Q: What does r2SCAN meta-GGA give for a (1 0 0) slab of Nb2Ni5Cu (Pm) (NM calculation)?
A: The surface energy is 2.46 J/m2.

Q: What does r²SCAN+rVV10 give for Pb2BiAuTe2S3 (Pmmn) (at 300 K) (remark: metallic, and in good metals electrons carry most of the heat; the lattice part leaves out scattering by electrons, so may be too high)?
A: The lattice thermal conductivity is 1.2 W/(m K), the isotopically pure lattice thermal conductivity is 1.2 W/(m K), the lattice thermal conductivity in 100 nm grains is 1.1 W/(m K), the lattice thermal diffusivity is 0.78 mm²/s, the isochoric heat capacity is 1.51 MJ/(m³ K) and the heat capacity weighted anharmonic linewidth percent of frequency is 5.8.

Task: estimate the PBEsol+DMFT result for K2TaRuO6 (Fm-3m).
Answer: largest lasting moment of a d shell in the paramagnet 2.227 μB and largest instantaneous moment of a d shell 2.575 μB

Q: What does r2SCAN meta-GGA give for Zr2Ni (I4/mmm)?
A: The largest atomic moment is 0.33 μB, the magnetisation is 0.00 T, the size of the spin polarisation at Fermi level is 0.00 % and the lead of parallel spins over the best other order is -6 meV per magnetic atom.

Q: What does r²SCAN with HSE06 band edges give for TiGe2 on H-terminated diamond(001) (remark: this method failed its lab check)?
A: The electron barrier is 4.93 eV and the hole barrier is 0.36 eV.

Task: estimate the GAM result for TiMnSb (P4/nmm).
Answer: bulk modulus 90 GPa

Q: What does r2SCAN meta-GGA give for Zr4TiZn (Cmmm)?
A: The site moments (Ti) is 1.59 μB and the site moments (Zn) is -0.05 μB.

Q: What does HSE06 + spin-orbit coupling give for Sr3GeN3 (R-3)?
A: The undoped Seebeck coefficient (600 K) is -83 μV/K and the undoped Seebeck coefficient (900 K) is -88 μV/K.

Task: estimate the r2SCAN meta-GGA result for LiLa2SbO6 (P21/c).
Answer: electron Frohlich coupling 3.17, electron polaron binding 203 meV, electron polaron mass 2.2 m_e and mean longitudinal polar phonon 61 meV

Q: What does r2SCAN meta-GGA give for Be2Sn2AsP3 (C2)?
A: The mean electron effective mass is 0.36 m_e.

Q: What does r2SCAN meta-GGA give for Ba2Ni2Au (Immm)?
A: The wavelength (dip in reflectance) is 390 nm and the reflectance (dip in reflectance) is 46 %.

Q: What does DFT (PBEsol) give for Ga2SbAs (Pmn21)?
A: The energy relative to the P3m1 order is -10.16 meV/atom.

Task: estimate the r2SCAN meta-GGA result for L12 ScIr3 (Pm-3m).
Answer: field gradient Vzz (Sc) 0.00 ×10²¹ V/m²

Task: estimate the r²SCAN with HSE06 band edges result for S on Hg's site in Mg3HgS4 (Pmn21) (in the growth that favours it most).
Answer: formation energy with Fermi level in mid gap 2.20 eV

Task: estimate the r²SCAN + spin-orbit coupling result for holes in rhombohedral BiAlO3.
Answer: highest power factor over relaxation time (300 K) 30 ×10¹⁰ W/(m K² s), highest power factor over relaxation time (600 K) 46 ×10¹⁰ W/(m K² s) and highest power factor over relaxation time (900 K) 51 ×10¹⁰ W/(m K² s)

Q: What does r2SCAN meta-GGA give for HfCrC (P-62m)?
A: The field gradient Vzz (Hf) is 0.98 ×10²¹ V/m², the field gradient's asymmetry (Hf) is 0.21, the quadrupole coupling size (Hf) is 79.9 MHz, the highest NQR line (Hf) is 17.0 MHz, the field gradient Vzz (Cr) is 1.83 ×10²¹ V/m² and the field gradient's asymmetry (Cr) is 0.11.

Task: estimate the HSE06 hybrid DFT result for NaPbSeF (P4/nmm) (remark: doubtful: it includes the strain energy of another functional's geometry).
Answer: formation energy -1.38 eV/atom

Q: What does rVV10 give for a (1 1 0) slab of LiVSi2O6 (C2/c) (12.5 Å thin film)?
A: The net magnetic moment is 0.20 μB/atom.

Q: What does r²SCAN+rVV10 give for PbHg30Be8TcSe40 (P1)?
A: The bulk modulus is 51 GPa.

Task: estimate the r2SCAN meta-GGA result for Y8InSn5 (I-4).
Answer: states at Fermi level with spin-orbit coupling 0.49 per eV per atom

Task: estimate the r2SCAN meta-GGA result for HfTiRuPtSb2 (Cc) (+2.4% uniaxial strain along [010], other dimensions held).
Answer: energy relative to the unstrained cell 8.517 meV/atom and uniaxial stress, positive in tension 5.508 GPa

Q: What does r2SCAN meta-GGA give for CaNiCuSi2 (I-4m2)?
A: The nearest neighbours (Cu–Si) is 2.34 Å, the nearest neighbours (Ni–Si) is 2.34 Å and the nearest neighbours (Ca–Si) is 3.09 Å.

Q: What does r2SCAN meta-GGA give for NaBi2NbO6 (P21/c)?
A: The volume is 13.8 Å³/atom.

Task: estimate the r2SCAN meta-GGA result for Ba2Pt6InGe (C2/m).
Answer: mean Bader basin volume (Ba) 26.1 Å³, mean Bader basin volume (Pt) 23.9 Å³, mean Bader basin volume (In) 19.3 Å³ and mean Bader basin volume (Ge) 15.0 Å³

Q: What does r2SCAN meta-GGA give for a self-trapped hole in Be2Sn2As3P (C2) (remark: no self-trapped carrier was found)?
A: The trapping energy is 0.00 eV.

Task: estimate the r2SCAN meta-GGA result for SrRhZn3 (C2/m).
Answer: elastic constant (C46) 12.1 GPa

Task: estimate the PBEsol+DMFT at 600 K with a fixed double counting, paramagnetic result for FeAg (P4/mmm) (double counting: fixed, bands: pbesol, kelvin: 600).
Answer: paramagnet's gap by DMFT 0.0 eV, paramagnet's largest lasting local moment along one axis by DMFT 2.67 μB and largest instantaneous local moment along one axis by DMFT 2.81 μB

Q: What does SevenNet-l3i5 (machine-learned potential) give for a substitutional Ag impurity at the Zn site (AgZn) (next to 4 Nb and 8 Zn) in ZrNbZn6 (P4/mmm) (site fraction 1/24)?
A: The substitution energy is 0.83 eV.

Q: What does r²SCAN+rVV10 give for Ba2PtP2 (C2/m)?
A: The bulk modulus is 62 GPa.

Q: What does HSE06 hybrid DFT give for Zr2N2Po (P63/mmc)?
A: The computed band gap is 0.00 eV.

Q: What does r²SCAN+rVV10 give for Rb8O3Cl2 (C2/m)?
A: The mean Bader charge (Rb) is 0.78 e, the mean Bader charge (O) is -1.48 e and the mean Bader charge (Cl) is -0.88 e.

Task: estimate the r²SCAN+rVV10 shifted to the HSE06 gap result for Mn2GeSe4 (I-4).
Answer: computed onset above band gap 0.19 eV, onset of direct absorption at 10 per μm 2.84 eV, direct absorption at 589 nm 0.00 per μm and efficiency of an ideal solar cell 0.5 μm thick by direct absorption 15.4 %